First-principles data

TiNbMnFe (F-43m) by r2SCAN → Ti 3d electron count per atom (filled states) 2.9, band center ε_3d − E$_{F}$ of occupied Ti states -2.38 eV, Nb 4d electron count per atom (filled states) 4.4, band center ε_4d − E$_{F}$ of occupied Nb states -2.97 eV, Mn 3d electron count per atom (filled states) 6.0, band center ε_3d − E$_{F}$ of occupied Mn states -1.85 eV
tetragonal Ga$_{4}$ZnAu$_{3}$La$_{2}$ (P$\bar{4}$m2) by r2SCAN → La 5d electron count per atom (filled states) 2.2, band center ε_5d − E$_{F}$ of occupied La states -2.38 eV, La 4f electron count per atom (filled states) 0.2, band center ε_4f − E$_{F}$ of occupied La states -1.81 eV, Au 5d electron count per atom (filled states) 9.5, band center ε_5d − E$_{F}$ of occupied Au states -5.23 eV